First-principles data

Crystal & Symmetry & Method & Remark & Result \\
\hline
Sn$_2$V & P6$_4$22 & PET-OMat-S (machine-learned potential) & - & cell volume V (Z = 3) 178.3 Å³ \\
Pd$_2$Te$_3$ & R$\bar{3}$m & r2SCAN+rVV10 & - & cell volume V (hexagonal axes) 707.7 Å³; number of formula units Z 6 \\
B2 ScAl & Pm-3m & DFT-r2SCAN & - & cell volume V (Z = 1) 38.26 Å³; volume per atom 19.13 Å³ \\
Sc3Ni8Au & R3m & DFT-r2SCAN & - & cell volume V (hexagonal axes) 473.4 Å³; number of formula units Z 3; volume per atom 13.15 Å³ \\
ordered SnSe$_{0.5}$Te$_{0.5}$ & Cm & rev-vdW-DF2 & - & cell volume V (8 atoms) 239.4 Å³ \\
Al$_2$Mn & P4/mmm & DFT-r2SCAN & - & cell volume V 49.02 Å³; number of atoms in the cell 3 \\
RuThSi$_3$ & I4mm & DFT-r2SCAN & - & cell volume V 177.0 Å³; number of atoms in the cell 10 \\
SnGaAg$_2$Sr & Imm2 & PET-OMAD-S (machine-learned potential) & - & cell volume V 226.8 Å³; number of atoms in the cell 10; volume per atom 22.68 Å³ \\
α-indium(I) chloride & - & B3LYP & it relaxed far from the starting structure & cell volume V 2349 Å³; number of formula units Z 32 \\
CuTi & Cmmm & SOGGA & - & cell volume V (Z = 4) 109.3 Å³; volume per atom 13.67 Å³ \\
BaCaCdP2 & Cmc21 & SG4 & - & cell volume V 510.9 Å³; number of atoms in the cell 20 \\
PtPbS2Se & C2/m & rVV10 & - & cell volume V (20 atoms) 524.9 Å³; volume per atom 26.24 Å³ \\
Rb3NpPu3Te8 & R-3m & r2SCAN+rVV10 & - & cell volume V (hexagonal axes, Z = 3) 1826 Å³ \\
VHf$_5$C$_6$ & C2/m & DFT-r2SCAN & - & cell volume V 284.8 Å³; number of formula units Z 2; volume per atom 11.87 Å³ \\
Au$_5$Ru$_3$ & P4/mmm & DFT-r2SCAN & - & cell volume V (8 atoms) 139.8 Å³ \\
Ti3NbPd8 & Immm & PET-MAD-S 1.6 (machine-learned potential) & - & cell volume V (24 atoms) 370.5 Å³ \\